Compound, Space group, Case, Method, Remark, Result, expt.
rhombohedral V2O3, -, -2% biaxial strain in the (10-10) plane, PBEsol, -, "largest spin moment on one atom 0.999 μB; energy relative to the unstrained cell 9.804 meV/atom; mean in-plane stress, positive in tension -7.665 GPa", unstrained V2O3 (R-3c): ordered moment 1.2 μB (for V)
Ac2CoAlO6, Fm-3m, temperature: 300, PBEsol, -, "lattice thermal conductivity in its best direction at 300 K by the Boltzmann equation in PBEsol 7.87 W/(m K); lattice thermal conductivity in its worst direction at 300 K by the Boltzmann equation in PBEsol 7.87 W/(m K); ratio of the best direction's lattice thermal conductivity to the worst's at 300 K by the Boltzmann equation in PBEsol 1.00; mean lattice thermal conductivity with one isotope of each element at 300 K by the Boltzmann equation in PBEsol 7.87 W/(m K); mean width of the phonons, as a share of their frequency, in PBEsol at 300 K 2.3 %; share of the lattice thermal conductivity that is tunnelling between modes at 300 K by the Boltzmann equation in PBEsol 7 %", -
SnPtS2Se2, Pm, "isolated sheet, 3 layers", SevenNet-l3i5+D3(BJ) (machine-learned potential), -, cleavage energy 0.48 J/m2, -
TaVN, P3m1, on the lattice of TaVC, r²SCAN, -, resistivity from phonons at 300 K (in the basal plane) 22.38 μΩ cm; resistivity from phonons at 300 K (along c) 18.13 μΩ cm; electron-phonon coupling constant λ 0.484; electrons' mean free path at 300 K 4.963 nm, -
CdSnSeTe, P3m1, -, LDA, -, volume 31.4 Å³/atom, -
MgCdSe2, R3m, -, vdW-DF-C09, -, theoretical smallest direct gap 1.369 eV, -
CaSi2, I4/mmm, -, PBEsol, doubtful: the cell is unstable against strain in DFT, elastic constant C11 64.34 GPa; elastic constant C12 30.14 GPa; elastic constant C13 -3.18 GPa; elastic constant C33 189.7 GPa; elastic constant C44 -34.46 GPa, -
YAg4, I4/m, -, LDA, -, volume 17.9 Å³/atom, -